Calculated properties

Formula; Symmetry; Method; Result
BaAuSeF; Cmme; G0W0 with spin-orbit coupling; theoretical band-gap energy 2.69 eV
Sc₃Rh₂Au; P3̄m1; PET-OMAD-S (machine-learned potential); "Voigt–Reuss–Hill shear modulus 34.99 GPa; VRH Young's modulus 96.24 GPa; maximum zone-centre vibrational frequency of the computational cell 253.9 1/cm; mixing energy relative to ScRh and ScAu in the Pm3̄m structure 45.1 meV/atom; Poisson's ratio from the Hill-averaged bulk and shear moduli 0.375; isotropic aggregate V_P 4.480 km/s"